Computed values

tetragonal GaNbZr<sub>2</sub> (No. 123) was studied in r2SCAN, where its energy above the hull (EAH) equals 111 meV per atom, its cohesive energy equals 5.45 eV atom⁻¹, its D(E<sub>F</sub>) equals 0.79 per eV per atom, its bare linear specific-heat coefficient γ<sub>b</sub> equals 7.48 mJ/(mol K²) and its volumetric mass density equals 7.37 g cm⁻³.
Mn5Sb2 (Ibam) was studied in r2SCAN, where its energy above the hull (EAH) equals 53 meV per atom, its cohesive energy equals 3.13 eV atom⁻¹, its D(E<sub>F</sub>) equals 0.40 per eV per atom, its bare linear specific-heat coefficient γ<sub>b</sub> equals 6.65 mJ/(mol K²), its volumetric mass density equals 7.34 g cm⁻³ and its spin-orbit-corrected formation energy per atom equals -0.093 eV atom⁻¹.